Formula; Space group; Case; Method; Remark; Result
BaCaAuSb; F-43m; -; r2SCAN+rVV10; -; "Sb 5p orbital occupancy per atom 4.8; occupied Sb 5p band centre relative to the VBM -1.59 eV"
Na2SrAg2Sb2; #166; -; r2SCAN+rVV10; -; "me* in the ab plane 0.40 m₀; me*[001] 0.24 m₀"
YWB4; #55; Al replacing B, site 4h at 0.21 0.81 0.5, in the growth that favours it most; r2SCAN with HSE06 band edges; -; "E_f(q = +2, EF = E_VBM) 3.06 eV; E_f(q = +1, EF = E_VBM) 2.56 eV; E_f(q = 0, EF = E_VBM) 2.30 eV"
Ca5Pd4In; #123; -; r²SCAN; -; "modulus of elasticity in shear 20.5 GPa; Young's modulus 54.6 GPa; negative ratio of transverse to axial strain 0.33; density 5.40 g cm⁻³; bulk modulus under hydrostatic loading 53.7 GPa; universal anisotropy index (5G_V/GR + KV/KR − 6) 1.4"
Tb2Ti2O7; Fd-3m; (110) surface; r2SCAN+rVV10; 4f levels left out; "surface semilocal EA 3.04 eV; VBM depth below vacuum (semi-local functional) 6.34 eV"
rhombohedral SmOF; -; -; HSE; -; net magnetization 1.67 μ_B/atom
amorphous O0.625Al0.25Si0.125; -; F replacing O, mean over sites, Fermi level at the valence band's top, against F2 molecules and O2 molecules; HSE; "this method failed its lab check; a learned potential made the glass; HSE06 spreads holes too much in silica; the carrier often lies away from the defect"; formation energy of the 0 charge state 2.44 eV
YPdZnGa2; #119; -; GGA-PBEsol; -; bulk modulus B 104 GPa